Calculated properties

β-hafnium nitride iodide, holes in the valence band by HSE06 + SOC => Seebeck coefficient at 900 K (doping 1e+18 per cm³) 583 μV/K, Seebeck coefficient at 900 K (doping 1e+19 per cm³) 387 μV/K, Seebeck coefficient at 900 K (doping 1e+20 per cm³) 200 μV/K, Seebeck coefficient at 900 K (doping 1e+21 per cm³) 60 μV/K
tetragonal barium hydride iodide (P4/nmm), holes in the valence band by r2SCAN + SOC => Seebeck coefficient at 900 K (doping 1e+18 per cm³) 640 μV/K, Seebeck coefficient at 900 K (doping 1e+19 per cm³) 443 μV/K, Seebeck coefficient at 900 K (doping 1e+20 per cm³) 257 μV/K, Seebeck coefficient at 900 K (doping 1e+21 per cm³) 122 μV/K
TiCoBi (F-43m), electrons by r2SCAN + SOC (remark: The undoped crystal's own electrons and holes change the coefficient by 10 μV/K or more up to 10¹⁹ per cm³ at 900 K, and the second set's often at heavier doping and lower temperature too. Those values hang on the gap, and on giving electrons and holes the same relaxation time. HSE06 gives these bands a gap of 1.10 eV) => Seebeck coefficient at 900 K (doping 1e+18 per cm³) -68 μV/K, Seebeck coefficient at 900 K (doping 1e+19 per cm³) -548 μV/K, Seebeck coefficient at 900 K (doping 1e+20 per cm³) -425 μV/K, Seebeck coefficient at 900 K (doping 1e+21 per cm³) -231 μV/K
orthorhombic Ga2 P4 Sr3 (Pnnm), free carriers (electrons) by r2SCAN + SOC (remark: The undoped crystal's own electrons and holes change the coefficient by 10 μV/K or more up to 10¹⁸ per cm³ at 900 K, and the second set's often at heavier doping and lower temperature too. Those values hang on the gap, and on giving electrons and holes the same relaxation time. r2SCAN usually makes a gap too narrow. HSE06 gives these bands a gap of 1.20 eV) => Seebeck coefficient at 900 K (doping 1e+18 per cm³) -392 μV/K, Seebeck coefficient at 900 K (doping 1e+19 per cm³) -410 μV/K, Seebeck coefficient at 900 K (doping 1e+20 per cm³) -219 μV/K, Seebeck coefficient at 900 K (doping 1e+21 per cm³) -43 μV/K
orthorhombic In2 S1 Te2 (Imm2), holes in the valence band by r2SCAN + SOC => Seebeck coefficient at 900 K (doping 1e+18 per cm³) 687 μV/K, Seebeck coefficient at 900 K (doping 1e+19 per cm³) 491 μV/K, Seebeck coefficient at 900 K (doping 1e+20 per cm³) 305 μV/K, Seebeck coefficient at 900 K (doping 1e+21 per cm³) 154 μV/K
hexagonal Ca2 I1 N1 (P63/mmc), free carriers (electrons) by r2SCAN + SOC => Seebeck coefficient at 900 K (doping 1e+18 per cm³) -709 μV/K, Seebeck coefficient at 900 K (doping 1e+19 per cm³) -511 μV/K, Seebeck coefficient at 900 K (doping 1e+20 per cm³) -315 μV/K, Seebeck coefficient at 900 K (doping 1e+21 per cm³) -140 μV/K
monoclinic Ca1 Sc2 Se4 (P2/m), holes in the valence band by HSE06 + SOC => Seebeck coefficient at 900 K (doping 1e+18 per cm³) 591 μV/K, Seebeck coefficient at 900 K (doping 1e+19 per cm³) 395 μV/K, Seebeck coefficient at 900 K (doping 1e+20 per cm³) 216 μV/K, Seebeck coefficient at 900 K (doping 1e+21 per cm³) 91 μV/K
LaTaO4 (I41/a), electrons by r2SCAN + SOC => Seebeck coefficient at 900 K (doping 1e+18 per cm³) -828 μV/K, Seebeck coefficient at 900 K (doping 1e+19 per cm³) -629 μV/K, Seebeck coefficient at 900 K (doping 1e+20 per cm³) -431 μV/K, Seebeck coefficient at 900 K (doping 1e+21 per cm³) -231 μV/K
hexagonal Br2 H12 Sr7 (P-6), holes in the valence band by r2SCAN + SOC => Seebeck coefficient at 900 K (doping 1e+18 per cm³) 797 μV/K, Seebeck coefficient at 900 K (doping 1e+19 per cm³) 598 μV/K, Seebeck coefficient at 900 K (doping 1e+20 per cm³) 400 μV/K, Seebeck coefficient at 900 K (doping 1e+21 per cm³) 204 μV/K
Cu2InAlTe4 (I-4), holes by HSE06 + SOC => Seebeck coefficient at 900 K (doping 1e+18 per cm³) 613 μV/K, Seebeck coefficient at 900 K (doping 1e+19 per cm³) 416 μV/K, Seebeck coefficient at 900 K (doping 1e+20 per cm³) 229 μV/K, Seebeck coefficient at 900 K (doping 1e+21 per cm³) 92 μV/K
TiAsTe (Immm), electrons by HSE06 + SOC => Seebeck coefficient at 900 K (doping 1e+18 per cm³) 4 μV/K, Seebeck coefficient at 900 K (doping 1e+19 per cm³) 3 μV/K, Seebeck coefficient at 900 K (doping 1e+20 per cm³) -8 μV/K, Seebeck coefficient at 900 K (doping 1e+21 per cm³) -77 μV/K
rhombohedral B4 Bi1 Ga3 O12 (R32), free carriers (electrons) by r2SCAN + SOC => Seebeck coefficient at 900 K (doping 1e+18 per cm³) -792 μV/K, Seebeck coefficient at 900 K (doping 1e+19 per cm³) -593 μV/K, Seebeck coefficient at 900 K (doping 1e+20 per cm³) -395 μV/K, Seebeck coefficient at 900 K (doping 1e+21 per cm³) -193 μV/K